Simulation summary

With r²SCAN with HSE06 band edges, we obtain for Tb_Zn in monoclinic Zn2Sn2As3N [#5] (in equilibrium with the phases into which the crystal would decompose) a ΔE_f(q = +1) with the Fermi energy at the VBM of 1.58 eV and a ΔE_f(q = 0) with the Fermi energy at the VBM of 1.85 eV.

Calculations on rhombohedral Tl2Zr3OF12 [#166] (at 300 K) with r2SCAN meta-GGA yield an intragrain lattice thermal conductivity along a for a grain size of 100 nm of 0.98 W/mK, a phonon thermal conductivity in the b direction inside one 100 nm grain of 0.98 W/mK and an intragrain lattice thermal conductivity along c for a grain size of 100 nm of 0.49 W/mK.

Calculations on monoclinic PbNi3(P2O7)2 [#14] with r²SCAN+U yield a net magnetic moment μ of 0.0 μ_B/atom.

With revPBE, we obtain for alpha-CoI2 [P-3m1] (remark: it relaxed far from the starting structure) a mean atomic volume of 45 Å³ per atom.

Calculations on glassy Te0.4Ge0.36Sb0.16As0.08 with HSE06 hybrid DFT (remark: a learned potential made the glass) yield a computed bandgap without tail states of 1.241 eV.

Calculations on orthorhombic Ba2SiS4 [#40] with DD-RSH-CAM yield a computed E_g (direct) of 5.138 eV.

With r2SCAN meta-GGA, we obtain for Cs2NaCdF6 [Fm-3m] (+3.6% biaxial strain in the (001) plane) a mean atomic volume of 19 Å³ per atom.

Calculations on cubic V3Cr3GaGe [#206] with r2SCAN meta-GGA yield a largest site-resolved magnetic moment of 2.16 Bohr magnetons, a μ_0M of 0.23 T and an absolute DOS spin polarization at E_F of 23 %.